DFT results

Within r2SCAN, a random alloy of (InₓGd₁₋ₓ)₂O₃ (x = 0.125) [Ia3̄] is found to have an alloy mixing energy E_mix of 18.2 meV per atom, an enthalpic interaction parameter of 0.416 eV per shared site, a net spin magnetic moment per atom of 0.00 μ_B/atom, a ρ of 7.58 g cm⁻³ and a unit-cell volume increase over the Vegard value of 0.1 %.
A random alloy of Al0.754Ga0.246P [F-43m] was studied in r2SCAN, where its alloy mixing energy E_mix equals 2.1 meV per atom, its enthalpic interaction parameter equals 0.023 eV per shared site, its ρ equals 2.77 g cm⁻³ and its unit-cell volume increase over the Vegard value equals 0.0 %.
Within r2SCAN, a random alloy of Mg0.625V0.375S [Fm-3m] is found to have an alloy mixing energy E_mix of 9.2 meV per atom, an enthalpic interaction parameter of 0.078 eV per shared site, a net spin magnetic moment per atom of 0.00 μ_B/atom, a ρ of 3.23 g cm⁻³ and a unit-cell volume increase over the Vegard value of 0.7 %.
A random alloy of MoₓW₁₋ₓSe₂ (x = 0.5) [P6₃/mmc] was studied in r2SCAN+rVV10, where its alloy mixing energy E_mix equals -1.3 meV per atom, its enthalpic interaction parameter equals -0.016 eV per shared site, its ρ equals 7.98 g cm⁻³ and its unit-cell volume increase over the Vegard value equals 0.0 %.
Within r2SCAN, a random alloy of BaₓCa₁₋ₓAl₄ (x = 0.75) [I4/mmm] is found to have an alloy mixing energy E_mix of 4.9 meV per atom, an enthalpic interaction parameter of 0.131 eV per shared site, a ρ of 3.19 g cm⁻³ and a unit-cell volume increase over the Vegard value of 0.0 %.
Within r2SCAN, a random alloy of CdₓMg₁₋ₓCN₂ (x = 0.633) [R3̄m] is found to have an alloy mixing energy E_mix of 6.9 meV per atom, an enthalpic interaction parameter of 0.119 eV per shared site, a ρ of 4.05 g cm⁻³ and a unit-cell volume increase over the Vegard value of 0.1 %.
Within r2SCAN, a random alloy of Lu2Ti1.3Sn0.7O7 [Fd-3m] is found to have an alloy mixing energy E_mix of 3.3 meV per atom, an enthalpic interaction parameter of 0.079 eV per shared site, a ρ of 7.77 g cm⁻³ and a unit-cell volume increase over the Vegard value of 0.7 %.
Within r2SCAN, a random alloy of ZnₓMg₁₋ₓGeO₃ (x = 0.5) [R3̄] is found to have an alloy mixing energy E_mix of -0.9 meV per atom, an enthalpic interaction parameter of -0.017 eV per shared site, a ρ of 5.62 g cm⁻³ and a unit-cell volume increase over the Vegard value of 0.0 %.